With r2SCAN shifted to the HSE06 gap, we obtain for PoO2 [#225] a direct-transition absorption onset at α = 10 × 10⁴ cm⁻¹ of 4.21 eV, a direct contribution to the absorption coefficient at 589 nm of 0.00 per μm and an ideal solar cell efficiency η (thickness L = 0.5 μm, direct absorption) of 0.0 %.
With r2SCAN+U+rVV10 shifted to the HSE06 gap, we obtain for Rb2FeSnCl6 [#71] a direct-transition absorption onset at α = 10 × 10⁴ cm⁻¹ of 3.71 eV, a direct contribution to the absorption coefficient at 589 nm of 0.00 per μm and an ideal solar cell efficiency η (thickness L = 0.5 μm, direct absorption) of 2.1 %.
With r2SCAN shifted to the HSE06 gap, we obtain for double perovskite Ba2HoNbO6 a direct-transition absorption onset at α = 10 × 10⁴ cm⁻¹ of 4.92 eV, a direct contribution to the absorption coefficient at 589 nm of 0.00 per μm and an ideal solar cell efficiency η (thickness L = 0.5 μm, direct absorption) of 0.0 %.